DFT results

Ga3Al3NSb5 in Pmm2, no. 25
functional: PBE
volume of the unit cell (Z = 1): 317.4 Å³

chalcopyrite cadmium germanium phosphide
functional: r²SCAN
volume of the unit cell: 359.0 Å³
number of atoms in the cell: 16

Ag2InAlO2Se2 in P1
functional: HSE06
volume of the unit cell: 159.2 Å³
number of atoms in the cell: 8

Zr4CoGa in P4/mcc, no. 124
functional: r²SCAN
unit cell volume: 233.4 Å³
number of atoms in the cell: 12

TaPd2 in Immm, no. 71
functional: r²SCAN
cell volume: 93.24 Å³
number of atoms in the cell: 6

PbSi3CGe3 in R3m, no. 160
functional: PBEsol
unit cell volume (hexagonal axes): 480.7 Å³
number of formula units Z: 3
volume per atom: 20.03 Å³

ZrPdCuIn in F-43m, no. 216
functional: r²SCAN
unit cell volume (Z = 4): 273.8 Å³
volume per atom: 17.11 Å³

CdSiN2 in I-42d, no. 122
functional: PBEsol+D3(BJ)
volume of the conventional unit cell: 184.5 Å³
number of formula units Z: 4
volume per atom: 11.53 Å³

Al3As2N in Cmc21
functional: PBEsol
cell volume (Z = 4): 421.2 Å³

Ni3MnO4 in I4/mmm, no. 139
functional: r2SCANh
cell volume V (Z = 2): 151.0 Å³

ZrTiBr8 in P2
functional: MACE-MPA-0+D3(BJ) (machine-learned potential)
unit cell volume: 307.9 Å³
number of formula units Z: 1
volume per atom: 30.79 Å³

ScAlAs2 in P-4m2
functional: PBEsol
unit cell volume: 101.4 Å³
number of formula units Z: 1

CrRh6Cu in P4/mmm, no. 123
functional: r²SCAN
conventional cell volume: 107.1 Å³
number of formula units Z: 1

LaSn2BiO6 in R-3
functional: PBEsol
unit cell volume (hexagonal axes, 30 atoms): 490.8 Å³

Au3Sn in P6_3/mmc, no. 194
functional: r2SCAN+rVV10
cell volume V (Z = 2): 151.7 Å³

CaRuSb2Te6 in P2/m
functional: r²SCAN
unit cell volume (80 atoms): 2574 Å³